Calculated properties

- Al1 O9 V3 (C2/c), window: 700 1400: DFT (r2SCAN) dominant Raman peak position (700–1400 cm⁻¹ window) 1018 cm-1, dS/dΩ of the strongest Raman line within 700–1400 cm⁻¹ 627.2 10⁻⁹ per cm and steradian, total Raman scattering efficiency in the 700–1400 cm⁻¹ range (excluding LO modes) 749.3 10⁻⁹ per cm and steradian, integrated intensity of the strongest Raman peak between 700 and 1400 cm⁻¹ relative to the whole spectrum 45 %, highest Γ-point phonon frequency without LO–TO splitting 1053 cm-1